Computed values

ZrCo3Si2 (space group C2/m), neutral Zr-on-Co antisite (site 1 of 5), 36-atom cell
functional: r2SCAN
mean outward shift of the defect site's first shell of neighbours: 0.114 Å
largest shift of a host atom: 0.278 Å

Zr₄Ru₅Ga (space group P4/mmm), neutral Zr_Ru center (site 1 of 3), 40 atoms/cell
functional: r2SCAN
mean outward shift of the defect site's first shell of neighbours: 0.059 Å
largest shift of a host atom: 0.061 Å

WAl3 (space group C2/m), neutral Al vacancy (site 1 of 6), 32-atom cell
functional: r2SCAN
mean outward shift of the defect site's first shell of neighbours: -0.038 Å
largest shift of a host atom: 0.166 Å

Sn₂Ge₅ (space group P1), neutral Ge_Sn center (site 2 of 4), 28 atoms/cell
functional: r2SCAN
mean outward shift of the defect site's first shell of neighbours: -0.130 Å
largest shift of a host atom: 0.146 Å